{"compound": "Na2CuV2O4F6·2H2O", "space_group": "P2_1/c, no. 14", "method": "r²SCAN", "shear modulus of elasticity [GPa]": 26.7, "tensile modulus [GPa]": 67.7, "Poisson coefficient": 0.27, "ρ [g/cm3]": 3.25, "K [GPa]": 46.9, "universal anisotropic index": 0.69}
{"compound": "orthorhombic Sr2Si", "method": "r²SCAN", "shear modulus of elasticity [GPa]": 18.7, "tensile modulus [GPa]": 46.6, "Poisson coefficient": 0.25, "ρ [g/cm3]": 3.37, "K [GPa]": 30.4, "universal anisotropic index": 0.24}
{"compound": "MgCa2Te3", "space_group": "Cmc2_1, no. 36", "method": "r2SCAN+rVV10", "shear modulus of elasticity [GPa]": 27, "tensile modulus [GPa]": 67}
{"compound": "Ca3Te2S", "space_group": "P-3m1, no. 164", "method": "r2SCAN+rVV10", "shear modulus of elasticity [GPa]": 31.3, "tensile modulus [GPa]": 76.9, "Poisson coefficient": 0.23, "ρ [g/cm3]": 3.93, "K [GPa]": 47.3, "universal anisotropic index": 0.40}
{"compound": "V4Ru5Ir", "space_group": "C2/m", "method": "r²SCAN", "shear modulus of elasticity [GPa]": 126, "tensile modulus [GPa]": 330, "Poisson coefficient": 0.31, "ρ [g/cm3]": 11.1, "K [GPa]": 284, "universal anisotropic index": 0.25}
{"compound": "PbCuHo", "space_group": "P6_3mc, no. 186", "method": "r²SCAN", "shear modulus of elasticity [GPa]": 52.3, "tensile modulus [GPa]": 129, "Poisson coefficient": 0.23, "ρ [g/cm3]": 11, "K [GPa]": 78.5, "universal anisotropic index": 0.15}
{"compound": "LaBaSb2Se6", "space_group": "P2_1/c, no. 14", "method": "r2SCAN+rVV10", "shear modulus of elasticity [GPa]": 20.6, "tensile modulus [GPa]": 52.0, "Poisson coefficient": 0.26, "ρ [g/cm3]": 5.82, "K [GPa]": 35.3, "universal anisotropic index": 0.77}
{"compound": "Al5AgS8", "space_group": "P-4, no. 81", "method": "r²SCAN", "shear modulus of elasticity [GPa]": 26, "tensile modulus [GPa]": 66}
{"compound": "Ga3Co2Li2", "space_group": "I4/mmm, no. 139", "method": "r2SCAN+rVV10", "shear modulus of elasticity [GPa]": 41, "tensile modulus [GPa]": 97}
{"compound": "Ca4Fe14O25", "space_group": "R32", "method": "r2SCAN+U", "shear modulus of elasticity [GPa]": 66, "tensile modulus [GPa]": 175}
{"compound": "Rb3CsBr4", "space_group": "Cmmm, no. 65", "method": "r2SCAN+rVV10", "shear modulus of elasticity [GPa]": 6.9, "tensile modulus [GPa]": 17.9, "Poisson coefficient": 0.30, "ρ [g/cm3]": 3.51, "K [GPa]": 15.2, "universal anisotropic index": 4.5}
{"compound": "MgCN2", "space_group": "I-42d", "method": "r²SCAN", "shear modulus of elasticity [GPa]": 17.4, "tensile modulus [GPa]": 47.5, "Poisson coefficient": 0.37, "ρ [g/cm3]": 1.94, "K [GPa]": 39.9, "universal anisotropic index": 2.7}
{"compound": "Al4Pt2Ru", "space_group": "R-3m, no. 166", "method": "r²SCAN", "shear modulus of elasticity [GPa]": 94.6, "tensile modulus [GPa]": 242, "Poisson coefficient": 0.28, "ρ [g/cm3]": 9.43, "K [GPa]": 180, "universal anisotropic index": 0.02}
{"compound": "Ta4W3Mn", "space_group": "P4/mmm", "method": "r²SCAN", "shear modulus of elasticity [GPa]": 91.1, "tensile modulus [GPa]": 244, "Poisson coefficient": 0.34, "ρ [g/cm3]": 17, "K [GPa]": 255, "universal anisotropic index": 0.15}
{"compound": "WK2O4", "space_group": "C2/m, no. 12", "method": "r²SCAN", "shear modulus of elasticity [GPa]": 10.1, "tensile modulus [GPa]": 27.4, "Poisson coefficient": 0.36, "ρ [g/cm3]": 4.24, "K [GPa]": 32.1, "universal anisotropic index": 3.5, "lab value": "density = 4.208 g/cm³ (monoclinic)"}
{"compound": "V2CoAg2S6", "space_group": "C2/m, no. 12", "method": "r²SCAN", "shear modulus of elasticity [GPa]": 19.6, "tensile modulus [GPa]": 53.2, "Poisson coefficient": 0.36, "ρ [g/cm3]": 4.44, "K [GPa]": 55.3, "universal anisotropic index": 15}
{"compound": "Zr8Cu", "space_group": "I4/mmm", "method": "r²SCAN", "shear modulus of elasticity [GPa]": 20.4, "tensile modulus [GPa]": 57.1, "Poisson coefficient": 0.40, "ρ [g/cm3]": 6.69, "K [GPa]": 90.8, "universal anisotropic index": 6.2}
{"compound": "Zn3Pd4Mg", "space_group": "P4/mmm, no. 123", "method": "r²SCAN", "shear modulus of elasticity [GPa]": 56.2, "tensile modulus [GPa]": 149, "Poisson coefficient": 0.33, "ρ [g/cm3]": 9.38, "K [GPa]": 143, "universal anisotropic index": 1.2}
{"compound": "Ag3Ti2", "space_group": "P4/nmm, no. 129", "method": "r²SCAN", "shear modulus of elasticity [GPa]": 45.0, "tensile modulus [GPa]": 121, "Poisson coefficient": 0.34, "ρ [g/cm3]": 8.24, "K [GPa]": 124, "universal anisotropic index": 4.6}
{"compound": "FeMnSi2", "space_group": "Fm-3m, no. 225", "method": "r²SCAN", "shear modulus of elasticity [GPa]": 135, "tensile modulus [GPa]": 345, "Poisson coefficient": 0.28, "ρ [g/cm3]": 6.70, "K [GPa]": 262, "universal anisotropic index": 0.00}
{"compound": "Li4F3", "space_group": "R-3m, no. 166", "method": "r²SCAN", "shear modulus of elasticity [GPa]": 26, "tensile modulus [GPa]": 66}
{"compound": "Zn3Ti2", "space_group": "P4/m, no. 83", "method": "r²SCAN", "shear modulus of elasticity [GPa]": 48, "tensile modulus [GPa]": 126}
{"compound": "CaFe2(CO3)4", "space_group": "P-1", "method": "r²SCAN", "shear modulus of elasticity [GPa]": 37, "tensile modulus [GPa]": 95}
{"compound": "Ga5RuY", "space_group": "P4/mmm, no. 123", "method": "r²SCAN", "shear modulus of elasticity [GPa]": 55.9, "tensile modulus [GPa]": 141, "Poisson coefficient": 0.26, "ρ [g/cm3]": 7.09, "K [GPa]": 96.9, "universal anisotropic index": 0.30}